monoclinic K4Pd2PoSe2S (space group Cm)
functional: HSE06 with spin-orbit coupling
spin splitting at the conduction edge in HSE06: 133 meV
valley splitting of the valence edge in HSE06: 0.000 meV
excess of the least direct gap over the band gap with spin-orbit coupling in HSE06: 0.42 eV